Compound & Space group & Functional & Result \\
\hline
SrPd$_2$Au$_4$ intermetallic & I4/mmm, #139 & DFT (r2SCAN) & ε$_2$ at 3 eV excluding the intraband (Drude) term 11; ε$_2$ at 5 eV excluding the intraband (Drude) term 4.9 \\
Ti$_3$Ni$_5$ intermetallic & Ibam, #72 & DFT (r2SCAN) & ε$_2$ at 3 eV excluding the intraband (Drude) term 24; ε$_2$ at 5 eV excluding the intraband (Drude) term 11 \\
rock-salt PaP & - & DFT (r2SCAN) & ε$_2$ at 3 eV excluding the intraband (Drude) term 6.9; ε$_2$ at 5 eV excluding the intraband (Drude) term 5.9 \\
strontium nickel platinum antimonide (Sr$_2$Ni$_3$PtSb$_4$) & P$\bar{4}$m2, #115 & DFT (r2SCAN) & ε$_2$ at 0.5 eV excluding the intraband (Drude) term 59; ε$_2$ at 0.75 eV excluding the intraband (Drude) term 41; ε$_2$ at 1 eV excluding the intraband (Drude) term 26; ε$_2$ at 1.25 eV excluding the intraband (Drude) term 20; ε$_2$ at 1.5 eV excluding the intraband (Drude) term 13; ε$_2$ at 2 eV excluding the intraband (Drude) term 8.9 \\